DFT results

Task: estimate the r2SCAN result for ZnGa14Sn in P4/mmm.
Answer: interband ε2 (0.5 eV) 153, interband ε2 (0.75 eV) 72, interband ε2 (1 eV) 60, interband ε2 (1.25 eV) 53, interband ε2 (1.5 eV) 50 and interband ε2 (2 eV) 17

Task: estimate the r2SCAN result for Hf2 Ti3 Zr2 in C2/m, #12.
Answer: interband ε2 (0.5 eV) 88, interband ε2 (0.75 eV) 55, interband ε2 (1 eV) 41, interband ε2 (1.25 eV) 40, interband ε2 (1.5 eV) 35 and interband ε2 (2 eV) 24

Task: estimate the r2SCAN result for Ga4 La2 Pd5 in Fmmm, #69.
Answer: interband ε2 (3 eV) 9.3 and interband ε2 (5 eV) 7.2

Task: estimate the r2SCAN result for Cr3 Si1 Ta2 in P6$_3$/mmc, #194.
Answer: interband ε2 (0.5 eV) 86, interband ε2 (0.75 eV) 54, interband ε2 (1 eV) 40, interband ε2 (1.25 eV) 50, interband ε2 (1.5 eV) 42 and interband ε2 (2 eV) 33

Q: What does r2SCAN+rVV10 give for AgTe2S in Cm?
A: The interband ε2 (3 eV) is 14 and the interband ε2 (5 eV) is 4.4.

Task: estimate the r2SCAN result for Ba1 Ir1 Zn3 in Imma, #74.
Answer: interband ε2 (3 eV) 6.9 and interband ε2 (5 eV) 7.0

Task: estimate the r2SCAN result for P1 Sc2 Zn1 in Amm2, #38.
Answer: interband ε2 (3 eV) 12 and interband ε2 (5 eV) 9.5

Task: estimate the r2SCAN result for Hf2Rh3In in P4/mmm.
Answer: interband ε2 (3 eV) 14 and interband ε2 (5 eV) 14

Q: What does r2SCAN give for BaOs4Sb12 in Im-3?
A: The interband ε2 (3 eV) is 23 and the interband ε2 (5 eV) is 11.

Q: What does r2SCAN give for B4 Ho1 Ni1 in I4/mmm, #139?
A: The interband ε2 (3 eV) is 9.7 and the interband ε2 (5 eV) is 7.4.

Task: estimate the r2SCAN result for Mn1 Mo4 Ta5 in P4/mmm, #123.
Answer: interband ε2 (3 eV) 19 and interband ε2 (5 eV) 17

Task: estimate the r2SCAN result for LaNi3AuGa in P2/m.
Answer: interband ε2 (3 eV) 9.9 and interband ε2 (5 eV) 6.0